First-principles data

WY$_{2}$N$_{4}$ (Fddd)
functional: r²SCAN+D3(BJ)
unit cell volume: 826.1 Å³
number of atoms in the cell: 56

Zn$_{3}$BeTe$_{3}$S (Cm)
functional: GGA-PBEsol
unit cell volume: 382.9 Å³
number of atoms in the cell: 16

InRhFeHf (P4$_{2}$/mmc)
functional: GGA-PBEsol
unit cell volume (8 atoms): 123.5 Å³

MoSeTe (P-6m2)
functional: LDA
unit cell volume (Z = 4): 266.0 Å³

YCu4As2 (P42/mnm)
functional: r²SCAN
unit cell volume (Z = 2): 214.2 Å³

WYN$_{3}$ (R3c)
functional: r²SCAN
unit cell volume (hexagonal axes): 366.9 Å³
number of formula units Z: 6
volume per atom: 12.23 Å³

Al$_{3}$Cu$_{2}$Ca (P6/mmm)
functional: PET-OMAD-S (machine-learned potential)
unit cell volume (6 atoms): 100.4 Å³

Ga$_{2}$IrTi$_{5}$ (I4/mmm)
functional: r²SCAN
unit cell volume: 247.6 Å³
number of atoms in the cell: 16